{"formula": "MgBe4Se2S3", "sg": "P3m1", "xc": "r2SCAN+rVV10", "magnetic moment per formula unit [μB]": 0.00}
{"formula": "C15 CaAl2", "xc": "r²SCAN", "magnetic moment per formula unit [μB]": 0.00}